First-principles data

Within r²SCAN + SOC, electrons in the conduction band of rhombohedral Sn$_3$(PO$_4$)F$_3$ (space group R3) is found to have a maximum S²σ/τ at room temperature of 26 ×10¹⁰ W/(m K² s), a maximum S²σ/τ at 600 K of 46 ×10¹⁰ W/(m K² s) and a maximum S²σ/τ at 900 K of 52 ×10¹⁰ W/(m K² s).

trigonal FeCo$_8$Ni$_3$(10$\bar{1}$0) (space group P$\bar{3}$1m) (7.4-Å-thick slab) was studied in MEAM (force field), where its γ$_{surf}$ equals 2.11 J/m^2.

LuBiO4 (space group P2/c) was studied in r²SCAN + SOC (remark: The undoped crystal's own electrons and holes change the coefficient by 10 μV/K or more up to 10¹⁹ per cm³ at 900 K, and the second set's often at heavier doping and lower temperature too. Those values, of which some even have their sign reversed, hang on the gap, and on giving electrons and holes the same relaxation time. r2SCAN usually makes a gap too narrow. HSE06 gives these bands a gap of 2.06 eV), where its intrinsic σ/τ at 600 K equals 0.0012 ×10¹⁸ per Ω m s and its intrinsic σ/τ at 900 K equals 0.046 ×10¹⁸ per Ω m s.

Within DFT (r2SCAN), orthorhombic TlMnUS$_3$ (space group Cmcm) is found to have a volume of 25.6 Å³ per atom.

trigonal Tl$_3$AgMn$_2$Br$_9$ (space group P$\bar{3}$m1) was studied in r²SCAN+U+rVV10, where its magnetization equals 0.24 T and its degree of spin polarisation at the Fermi energy equals 100 %.

rhombohedral YRuRh$_2$Ga$_4$ (space group R$\bar{3}$m) was studied in DFT (r2SCAN), where its Y 4d orbital occupancy per atom equals 2.0, its Y 4d-band center vs. E$_F$ (occupied states) equals -2.14 eV, its Ru 4d orbital occupancy per atom equals 7.6, its Ru 4d-band center vs. E$_F$ (occupied states) equals -2.34 eV, its Rh 4d orbital occupancy per atom equals 8.4 and its Rh 4d-band center vs. E$_F$ (occupied states) equals -2.62 eV.

Within WC, monoclinic Pb$_6$S$_2$SeTe$_3$ (space group C2/m) (under biaxial strain of +1.5% in the (001) plane) is found to have a volume of 30.1 Å³ per atom.

arsenopyrite-type RhSb$_2$(100) (Sb-terminated, with Rh beneath) was studied in DFT (r2SCAN), where its γ$_{surf}$ equals 0.92 J/m^2.

tetragonal PaAs$_2$(101)/orthorhombic InS(010) was studied in r²SCAN+rVV10 with HSE06 band edges (remark: this method failed a lab check: a barrier's change between two metals on one substrate), where its electron injection barrier equals 0.25 eV and its hole injection barrier equals 1.63 eV.

Within rev-vdW-DF2, orthorhombic RhPt$_3$In(001) (space group Cmcm) (3.9-Å-thick slab) is found to have an E$_{vac}$ − E$_F$ of 5.30 eV.

Within r²SCAN+rVV10, rhombohedral GaF$_3$ is found to have a density of 4.72 g/cm³, a decomposition energy ΔE$_d$ (compound minus competing phases) of -1026 meV per atom and a cohesive energy of 4.32 eV/atom. Measurements on it find a density of 4.47 g/cm³ (rhombohedral) and a cohesive energy of 4.35 eV per atom (heats of formation).

Cu2GaAlTe2Se2 (space group C2) was studied in hybrid DFT (HSE06), where its theoretical E$_g$^dir equals 1.506 eV.

tetragonal ScRh$_2$Sn (space group P4/mmm) was studied in DFT (r2SCAN), where its real part of the relative permittivity at 633 nm equals 5.2 and its imaginary permittivity ε″ at 633 nm equals 16.

Within DFT (r2SCAN), Hf$_3$Si$_2$ in contact with Ge(111) is found to have a γ$_{int}$ of 0.335 J/m^2.

(NH4)2ReF6 (space group P-3m1) was studied in hybrid DFT (HSE06), where its theoretical energy band gap equals 4.14 eV.

Within DFT (r2SCAN), rhombohedral Fe$_3$ZnC (space group R$\bar{3}$m) is found to have a maximum on-site magnetic moment of 2.42 μB, a magnetization of 0.00 T, an unsigned degree of spin polarisation at E$_F$ of 0.00 % and a lowest energy among non-FM spin configurations, referenced to FM of -96 meV per magnetic atom.

Within DFT-PBEsol, the (001) surface of Ba3Au4Sn4 (space group Immm) is found to have a γ$_{surf}$ of 0.64 J/m^2.

Interstitial Al in CaAl4O7 (space group C2/c) was studied in DD-RSH-CAM, where its (+3/+1) CTL above the VBM equals 5.88 eV and its (+3/+1) CTL below the CBM equals 2.40 eV.

Within DFT (r2SCAN), tetragonal AgGaAl$_4$S$_8$ (space group P$\bar{4}$2m) is found to have a F$_{vib}$ including zero-point energy at 50 K of 48 meV per atom, a F$_{vib}$ including zero-point energy at 100 K of 45 meV per atom, a F$_{vib}$ including zero-point energy at 200 K of 32 meV per atom, a F$_{vib}$ including zero-point energy at 298 K of 9 meV per atom, a F$_{vib}$ including zero-point energy at 600 K of -100 meV per atom and a F$_{vib}$ including zero-point energy at 1000 K of -302 meV per atom.

monoclinic Cd(H$_2$PO$_4$)$_2$·2H$_2$O (space group P2$_1$/c) was studied in r²SCAN+rVV10, where its square root of the per-axis mean-square displacement (MSD) of Cd at 0 K equals 0.042 Å, its square root of the per-axis mean-square displacement (MSD) of H at 0 K equals 0.130 Å, its square root of the per-axis mean-square displacement (MSD) of P at 0 K equals 0.048 Å and its square root of the per-axis mean-square displacement (MSD) of O at 0 K equals 0.069 Å.

tetragonal ordered SrPd$_2$Sb$_{1.5}$P$_{0.5}$ (space group P$\bar{4}$m2) was studied in DFT (r2SCAN), where its unscreened Drude plasma energy equals 3.99 eV, its minimum unscreened ħω_p over polarizations equals 2.35 eV, its lowest plasmon excitation energy equals 13.82 eV, its −ε$_1$/ε$_2$ at 633 nm equals 0.90, its solar absorptivity of the opaque material equals 39 % and its luminous transmittance T$_{lum}$ for a 10 nm thin film equals 54 %.

Within r²SCAN+rVV10, rhombohedral Sc$_4$PtNi$_2$Sn (space group R$\bar{3}$m) is found to have a volume of 17.7 Å³ per atom.

an YScO$_3$/K$_{0.5}$Na$_{0.5}$Ta$_{0.75}$Sb$_{0.25}$O$_3$ heterostructure grown on GdScO$_3$(001) was studied in a dielectric-dependent hybrid + SOC, where its ΔE$_v$ (YScO$_3$ relative to K$_{0.5}$Na$_{0.5}$Ta$_{0.75}$Sb$_{0.25}$O$_3$) equals 0.395 eV, its theoretical energy gap of YScO$_3$ equals 6.651 eV and its theoretical energy gap of K$_{0.5}$Na$_{0.5}$Ta$_{0.75}$Sb$_{0.25}$O$_3$ equals 4.250 eV.

Within DFT (r2SCAN), triclinic Y$_3$AuS$_6$ (space group P$\bar{1}$) (temp. 300 K) is found to have a κ$_L$ ∥ a (within one 100 nm grain) of 2.3 W m⁻¹ K⁻¹, a κ$_L$ ∥ b (within one 100 nm grain) of 2.8 W m⁻¹ K⁻¹ and a lattice thermal conductivity along the c axis within a single 100 nm grain of 2.0 W m⁻¹ K⁻¹.

Within DFT (r2SCAN), cubic Sc$_2$CoRu (space group Fm$\bar{3}$m) is found to have a N_3d(E$_F$) of Sc in states/(eV·Sc atom) of 0.54, a N_3d(E$_F$) of Co in states/(eV·Co atom) of 0.61 and a N_4d(E$_F$) of Ru in states/(eV·Ru atom) of 0.30.

Within HSE06 + SOC, monoclinic RuP$_4$ is found to have an intrinsic σ/τ at 900 K of 0.0023 ×10¹⁸ per Ω m s.

monoclinic CuCo$_2$Se$_4$ (space group C2/m) was studied in DFT (r2SCAN), where its reflectance at a wavelength of 450 nm equals 47 %, its reflectance at a wavelength of 550 nm equals 55 %, its reflectance at a wavelength of 633 nm equals 54 % and its reflectance at a wavelength of 650 nm equals 52 %.

monoclinic ordered K$_{1.5}$Na$_{0.5}$RuO$_4$ (space group C2/c) was studied in DFT (r2SCAN), where its hole effective mass along b equals 5.3 m_0.

Within DFT (r2SCAN), monoclinic OsPtP$_4$(100) (space group P2$_1$/c) (remark: perhaps lowered by a distortion) is found to have a γ$_{surf}$ of 1.05 J/m^2.

Within HISS, TiMnIrGe (space group F-43m) is found to have an elastic tensor component C$_{44}$ of 165.1 GPa, a Poisson's ratio (Hill) of 0.249, a polycrystalline longitudinal sound velocity of 6.255 km s⁻¹, a v$_t$ (polycrystal) of 3.614 km s⁻¹ and an elastic Debye temperature θ$_D$ of 506.6 K.

hexagonal delafossite ScCuO$_2$ was studied in DFT (r2SCAN), where its frequency of the lowest Γ-point optical mode (negative values denote imaginary frequencies) equals 49.13 cm⁻¹, its average lattice thermal conductivity at room temperature equals 24.11 W m⁻¹ K⁻¹, its in-plane (⊥ c) lattice thermal conductivity at room temperature equals 20.68 W m⁻¹ K⁻¹, its lattice thermal conductivity κ$_L$ along c at room temperature equals 30.96 W m⁻¹ K⁻¹ and its lattice thermal conductivity (κ$_{xx}$ + κ$_{yy}$ + κ$_{zz}$)/3 at room temperature with one isotope per element equals 24.73 W m⁻¹ K⁻¹.

Within DFT (r2SCAN), monoclinic Sc$_4$Ni$_2$Zn$_5$ (space group P2/m) is found to have a N_3d(E$_F$) of Sc in states/(eV·Sc atom) of 0.86, a N_3d(E$_F$) of Ni in states/(eV·Ni atom) of 0.27 and a N_3d(E$_F$) of Zn in states/(eV·Zn atom) of 0.009.